Computed values

Crystal  Symmetry  Functional  Lead of parallel spins by the RPA [meV per magnetic atom]
Rb3MnO3  P21/c, #14  the RPA on the spins' coupling (on r2SCAN+U's orbitals)  -38